Task: estimate the HSE06 result for Li2W2O7 in P-1.
Answer: total magnetic moment per formula unit 0.00 Bohr magnetons

Q: What does r²SCAN give for AsCoCr in P-62m?
A: The total magnetic moment per formula unit is 4.27 Bohr magnetons.